Calculated properties

r2SCAN predicts that RuOsSi3 [Pbcn, orthorhombic] has a volume of 13.8 Å³ per atom.